crystal, symmetry, case, method, electronic heat capacity coefficient γ [mJ/(mol K²)]
MgRuNi2C, P4/mmm, -, PBEsol+DMFT, 2.690
tetragonal LaRu2SiAs, "I4mm, tetragonal", under biaxial strain of -1% in the (001) plane, PBEsol+DMFT, 5.205
hexagonal CrMoP2, "P-6m2, hexagonal", "P-6m2 ordering, 19% unlike pairs", PBEsol+DMFT, 7.444
tetragonal Mo3GeSi5, "I4mm, tetragonal", under biaxial strain of +2% in the (110) plane, PBEsol+DMFT, 1.962
trigonal Ti2S3Se, "P3m1, trigonal", -, PBEsol+DMFT, 2.034
orthorhombic AlCoIrNi, "Pmmm, orthorhombic", -, PBEsol+DMFT, 21.868
tetragonal Mn14VCo, "P4/mmm, tetragonal", -, PBEsol+DMFT, 88.21
HfTi2, P6/mmm, on the lattice of HfZr2, PBEsol+DMFT, 8.733